Simulation summary

## Ag₂MnSiSSe₃ (Cm, monoclinic)
PBEsol+SOC results
remark: another spin order may be lower
net moment: 5.00 μB/formula unit

## CdMnSnS₄ (Imma, orthorhombic)
DFT (r2SCAN) results
net moment: 0.00 μB/formula unit

## ScMn₆Ge₆ (P6/mmm, hexagonal)
DFT (r2SCAN) results
net moment: 0.00 μB/formula unit

## LiFe₆In₃Sb₃ (P-6m2, hexagonal)
DFT (PBE) results
remark: another spin order may be lower
net moment: 12.77 μB/formula unit

## Bi₂O₃ (Cm, monoclinic)
r2SCAN+rVV10 results
net moment: 0.00 μB/formula unit

## AgI (P6₃/mmc, hexagonal)
r2SCAN+rVV10 results
net moment: 0.00 μB/formula unit

## In₃Na₂TiO₆ (C2/m, monoclinic)
hybrid DFT (HSE06) results
remark: another spin order may be lower
net moment: 1.00 μB/formula unit

## Ti2MnPd3Cd2 (Fmmm)
DFT (r2SCAN) results
remark: doubtful; another spin order may be lower
net moment: 0.76 μB/formula unit

## YHf₃N₅ (Cmcm, orthorhombic)
hybrid DFT (HSE06) results
net moment: 0.00 μB/formula unit

## TiCo₃ (I4/mmm, tetragonal)
TASK results
remark: doubtful
net moment: 3.45 μB/formula unit

## RbCuMnS2 (I-4m2)
vdW-DF-cx results
net moment: 0.00 μB/formula unit

## CaSc4Ge3O13 (P63)
DFT (r2SCAN) results
net moment: 0.00 μB/formula unit

## AgSbO3 (Fd-3m)
DFT (r2SCAN) results
net moment: 0.00 μB/formula unit

## CoNiCu₄ (P3m1, trigonal)
BEEF-vdW results
remark: another spin order may be lower
net moment: 2.10 μB/formula unit

## NbTe₄Br (C2/c, monoclinic)
r2SCAN+D4 results
net moment: 0.00 μB/formula unit

## AcAl4 (I4/mmm)
DFT (r2SCAN) results
net moment: 0.00 μB/formula unit